{"compound": "Al3AsP2", "space_group": "P3m1", "method": "PET-OMat-S (machine-learned potential)", "volume of the conventional unit cell [Å³]": 130.4, "number of formula units Z": 1}
{"compound": "Hf15OsO32", "space_group": "P1", "method": "r²SCAN", "volume of the conventional unit cell (48 atoms) [Å³]": 550.1}
{"compound": "CsSnIBr2", "space_group": "Pmc21", "method": "r²SCAN", "volume of the conventional unit cell [Å³]": 424.3, "number of formula units Z": 2}
{"compound": "barium titanium trisulfide", "space_group": "P4mm", "method": "MACE-MPA-0 (machine-learned potential)", "volume of the conventional unit cell [Å³]": 114.2, "number of formula units Z": 1, "volume per atom [Å³]": 22.83}
{"compound": "diniobium trioxide", "space_group": "R-3c", "method": "r²SCAN", "volume of the conventional unit cell (hexagonal axes) [Å³]": 348.9, "number of atoms in the cell": 30}
{"compound": "Mo2AlN", "space_group": "P-6m2", "method": "r²SCAN", "volume of the conventional unit cell [Å³]": 50.94, "number of atoms in the cell": 4}
{"compound": "Fr2WOCl5", "space_group": "I4mm", "method": "r²SCAN", "volume of the conventional unit cell [Å³]": 565.9, "number of atoms in the cell": 18}
{"compound": "SrZn3O4", "space_group": "Pm-3m", "method": "PBEsol", "volume of the conventional unit cell [Å³]": 93.99, "number of formula units Z": 1}